First-principles data

Within B3LYP, LaY$_3$In$_4$(AsO$_4$)$_8$ in I$\bar{4}$2m, tetragonal is found to have a volume of the unit cell (Z = 2) of 1270 Å³ and a volume per atom of 13.23 Å³. Within PBE, Cu$_2$B$_2$S$_3$ in C2/m, monoclinic is found to have a volume of the unit cell (Z = 4) of 406.3 Å³. Sc$_2$Ir$_3$In$_2$ in R3m, rhombohedral was studied in PBEsol, where its volume of the unit cell (hexagonal axes) equals 381.8 Å³ and its number of formula units Z equals 3. AgPN2 in I-42d was studied in r2SCAN+rVV10, where its volume of the unit cell (16 atoms) equals 175.0 Å³ and its volume per atom equals 10.94 Å³. silver indium telluride (AgInTe$_2$) in Pna2$_1$, orthorhombic was studied in r2SCAN, where its volume of the unit cell equals 546.1 Å³, its number of atoms in the cell equals 16 and its volume per atom equals 34.13 Å³. Within r2SCAN, IrSn in Pm$\bar{3}$m, cubic is found to have a volume of the unit cell (2 atoms) of 34.77 Å³. Within GFN1-xTB (tight binding), BAl3As4 in Amm2 is found to have a volume of the unit cell (16 atoms) of 311.3 Å³. KInO$_2$ in R$\bar{3}$m, rhombohedral was studied in r2SCAN, where its volume of the unit cell (hexagonal axes) equals 173.8 Å³ and its number of atoms in the cell equals 12. Within PBEsol, Mn$_3$In$_2$Si in Cmmm, orthorhombic is found to have a volume of the unit cell (12 atoms) of 180.6 Å³ and a volume per atom of 15.05 Å³. Within PET-OMat-S+D3(BJ) (machine-learned potential), BaLaBiCl$_8$ in C2, monoclinic is found to have a volume of the unit cell (Z = 2) of 574.3 Å³. CrAsSe3 in Pnma was studied in r2SCAN+rVV10, where its volume of the unit cell equals 450.2 Å³, its number of formula units Z equals 4 and its volume per atom equals 22.51 Å³. Within r2SCAN+U, CuNiRu$_2$O$_6$ in Pc, monoclinic is found to have a volume of the unit cell of 412.0 Å³ and a number of formula units Z of 4. Within MN15, lanthanum scandate (LaScO$_3$) in R3c, rhombohedral is found to have a volume of the unit cell (hexagonal axes) of 395.2 Å³ and a number of atoms in the cell of 30. Within r2SCAN+rVV10, Ag$_6$BiO$_8$(CO$_3$) in R3m, rhombohedral is found to have a volume of the unit cell (hexagonal axes) of 738.1 Å³ and a number of formula units Z of 3. Within r2SCAN, Cu$_2$FeO$_3$ in Cmc2$_1$, orthorhombic is found to have a volume of the unit cell of 275.3 Å³ and a number of formula units Z of 4. Within HSE06, Ta3NbCr8 in P-4m2 is found to have a volume of the unit cell (12 atoms) of 161.7 Å³. Within PBE, Cs$_6$Na$_2$Sn in Fm$\bar{3}$m, cubic is found to have a volume of the unit cell of 3080 Å³, a number of formula units Z of 4 and a volume per atom of 85.56 Å³. ytterbium orthovanadate (YbVO$_4$) in I4$_1$/amd, tetragonal was studied in PBEsol, where its volume of the unit cell equals 307.9 Å³, its number of formula units Z equals 4 and its volume per atom equals 12.83 Å³. titanium(III) sulfide (Ti$_2$S$_3$) in P2$_1$/m, monoclinic was studied in r2SCAN+rVV10, where its volume of the unit cell equals 176.1 Å³ and its number of atoms in the cell equals 10. GaB$_5$N$_3$P$_3$ in P$\bar{6}$m2, hexagonal was studied in rev-vdW-DF2, where its volume of the unit cell equals 159.4 Å³ and its number of atoms in the cell equals 12. Within MACE-MPA-0 (machine-learned potential), BaCaSn2O6 in Fm-3m is found to have a volume of the unit cell of 562.9 Å³ and a number of formula units Z of 4. Mn$_3$MoN$_4$ in P$\bar{4}$3m, cubic was studied in r2SCAN, where its volume of the unit cell (Z = 1) equals 98.00 Å³. Within PBEsol, ZrTaMo$_6$ in Amm2, orthorhombic is found to have a volume of the unit cell (16 atoms) of 257.8 Å³ and a volume per atom of 16.11 Å³. Sc$_2$Mn$_4$Cu$_3$C$_3$ in C2/c, monoclinic was studied in r2SCAN, where its volume of the unit cell (48 atoms) equals 563.0 Å³ and its volume per atom equals 11.73 Å³. Within PET-OMat-S (machine-learned potential), Ti$_2$MnPd$_2$CoAl$_2$ in P$\bar{4}$m2, tetragonal is found to have a volume of the unit cell (8 atoms) of 110.8 Å³. Within r2SCAN+rVV10, LiLaSiSe$_4$ in Ama2, orthorhombic is found to have a volume of the unit cell (28 atoms) of 697.2 Å³ and a volume per atom of 24.90 Å³. AgCu$_2$AsTe$_4$ in I$\bar{4}$2m, tetragonal was studied in rev-vdW-DF2, where its volume of the unit cell (Z = 2) equals 471.5 Å³. Within PBE, LaVSe3 in Cmcm is found to have a volume of the unit cell (20 atoms) of 463.0 Å³. Pb$_2$RuTaO$_6$ in Pmm2, orthorhombic was studied in MACE-MPA-0 (machine-learned potential), where its volume of the unit cell equals 135.6 Å³, its number of formula units Z equals 1 and its volume per atom equals 13.56 Å³. Si$_3$C in Pmn2$_1$, orthorhombic was studied in PET-OMat-S (machine-learned potential), where its volume of the unit cell (8 atoms) equals 119.0 Å³. TaGe in P2$_1$3, cubic was studied in r2SCAN, where its volume of the unit cell equals 133.4 Å³ and its number of atoms in the cell equals 8. Cs2Na2HgSb2 in R-3m was studied in LDA, where its volume of the unit cell (hexagonal axes) equals 823.0 Å³ and its number of atoms in the cell equals 21.